Computed values

* BaYAlSe4 (space group P21): r²SCAN+rVV10 cell volume 387.1 Å³, number of atoms in the cell 14